Formula, Symmetry, Case, Theory, Remark, Result
Rb2Tl2HgMn5Te8, Pba2, -, Boltzmann equation in r²SCAN+rVV10, -, "share of the lattice thermal conductivity that is tunnelling between modes at 300 K by the Boltzmann equation in r2SCAN 49.17 %; mean width of the phonons, as a share of their frequency, at 300 K by the Boltzmann equation in r2SCAN 7.98 %"
orthorhombic Si2(CN2)N2, Aea2, "Cr_C, in equilibrium with the host's decomposition products", r²SCAN with HSE06 band edges, -, formation energy with Fermi level at valence band top (charge +2) 1.47 eV; formation energy with Fermi level at valence band top (charge +1) 2.04 eV; formation energy with Fermi level at valence band top (charge 0) 4.03 eV; formation energy with Fermi level at valence band top (charge -1) 7.70 eV; formation energy with Fermi level at valence band top (charge -2) 11.90 eV; formation energy with Fermi level at valence band top (charge -3) 17.08 eV
rhombohedral YGa3, R-3m, -, r2SCAN, -, colour CIELAB (L*) 86; colour CIELAB (a*) 0.00; colour CIELAB (b*) 1; colour CIELAB (C*) 1
tetragonal MnCo2ZnC, P4/mmm, -, r2SCAN, -, resistivity times mean free path along worst axis 21.9 ×10⁻¹⁶ Ω m²; spin polarisation of current 10 %
tetragonal Ti3Ni4Sb4, I-42m, -, r²SCAN+SOC, "The undoped crystal's own electrons and holes change the coefficient by 10 μV/K or more up to 10¹⁸ per cm³ at 600 K and up to 10²⁰ at 900 K, and the second set's often at heavier doping and lower temperature too. Those values, of which some even have their sign reversed, hang on the gap, and on giving electrons and holes the same relaxation time. HSE06 gives these bands a gap of 0.81 eV", "undoped conductivity over relaxation time (a, 600 K) 0.014 ×10¹⁸ per Ω m s; undoped conductivity over relaxation time (a, 900 K) 0.24 ×10¹⁸ per Ω m s; undoped conductivity over relaxation time (c, 600 K) 0.015 ×10¹⁸ per Ω m s; undoped conductivity over relaxation time (c, 900 K) 0.28 ×10¹⁸ per Ω m s"
cubic Cu2ZnO4, Fd-3m, -, r2SCAN, -, highest mode slope 5.2 cm-1/GPa; highest mode Gruneisen parameter 1.47; least Gruneisen parameter of modes from 50 cm-1 0.01; bulk modulus 185 GPa
α-Zr5Si4, -, -, r2SCAN, -, "electrons per atom (filled shells, Zr 4d) 3.2; band centre from the Fermi level (filled shells, Zr 4d) -1.91 eV; electrons per atom (filled shells, Si 3p) 2.9; band centre from the Fermi level (filled shells, Si 3p) -2.88 eV"
In3Se, R-3m, (10-11) surface, r²SCAN+rVV10, -, surface energy 0.51 J/m²
LaZnSbO, P4/nmm, -, r²SCAN+SOC, "The undoped crystal's own electrons and holes change the coefficient by 10 μV/K or more up to 10¹⁹ per cm³ at 300 K, up to 10²⁰ at 600 K and up to 10²⁰ at 900 K, and the second set's often at heavier doping and lower temperature too. Those values, of which some even have their sign reversed, hang on the gap, and on giving electrons and holes the same relaxation time. r2SCAN can close a real gap. HSE06 gives these bands a gap of 0.36 eV", undoped carriers of each sign (300 K) 4.8e+18 per cm³; undoped carriers of each sign (600 K) 1.6e+19 per cm³; undoped carriers of each sign (900 K) 3.4e+19 per cm³
rhombohedral Zn3MoO6, R3, +1% (0001) biaxial strain, r2SCAN, -, lattice constant a 5.235 Å; lattice constant c 13.88 Å; density 5.867 g/cm³; mean distance to the nearest neighbour 1.895 Å; shortest distance from Mo to its first shell of neighbours 1.805 Å; longest distance from Mo to its first shell of neighbours 1.805 Å
monoclinic GaAl3As2P2, Pm, [010] axis strained uniaxially by -4.5%, r2SCAN, -, longest distance from Al to its first shell of neighbours 2.449 Å; mean transverse strain 1.033 %
monoclinic KTiTe2, Cm, "double counting: fixed, bands: pbesol, kelvin: 600", "PBEsol+DMFT at 600 K with a fixed double counting, paramagnetic", -, "paramagnet's gap by DMFT 0.0 eV; mass enhancement by DMFT 1.86; electronic heat capacity coefficient γ by DMFT, per formula unit 30.3 mJ/(mol K²); paramagnet's largest lasting local moment along one axis by DMFT 0.75 μB; largest instantaneous local moment along one axis by DMFT 1.68 μB"